Computed values

Calculations on the point defect V(Mg) in normal spinel magnesium aluminum oxide with r²SCAN with HSE06 band edges yield a number of unpaired spins in charge state -1 of 1 and a number of unpaired spins in charge state -2 of 0.00.

Calculations on Zr on Y's site in Y(CN2)F (P21/m) with r²SCAN with HSE06 band edges yield a number of unpaired spins in charge state +1 of 0.00, a number of unpaired spins in charge state 0 of 1 and a number of unpaired spins in charge state -1 of 0.00.

With r²SCAN with HSE06 band edges, we obtain for the point defect N(In) in Mg2InPN4 (Pmn21, no. 31) a number of unpaired spins in charge state +2 of 0.00, a number of unpaired spins in charge state 0 of 0.00 and a number of unpaired spins in charge state -1 of 1.

With r²SCAN with HSE06 band edges, we obtain for the point defect V(H) in K3ErSi3O8(OH)2 (Pnma, no. 62) a number of unpaired spins in charge state +1 of 0.00, a number of unpaired spins in charge state 0 of 1 and a number of unpaired spins in charge state -1 of 0.00.

Calculations on the point defect W(Mn) in silver(I) permanganate (P21/c, no. 14) with r²SCAN with HSE06 band edges yield a number of unpaired spins in charge state 0 of 1 and a number of unpaired spins in charge state -1 of 0.00.

Calculations on the point defect Li(Mg) in ordered Mg0.25Zn0.75Se (I-42m, no. 121) with r²SCAN with HSE06 band edges (remark: further charges may be stable) yield a number of unpaired spins in charge state 0 of 1 and a number of unpaired spins in charge state -1 of 0.00.

Calculations on the point defect Nb(U) in lead uranate (Pbcm, no. 57) with r²SCAN with HSE06 band edges yield a number of unpaired spins in charge state 0 of 1 and a number of unpaired spins in charge state -1 of 0.00.

Calculations on N on S's site in FeAsS (P21/c) with r²SCAN with HSE06 band edges (remark: further charges may be stable) yield a number of unpaired spins in charge state +2 of 3, a number of unpaired spins in charge state +1 of 2, a number of unpaired spins in charge state 0 of 1 and a number of unpaired spins in charge state -1 of 0.00.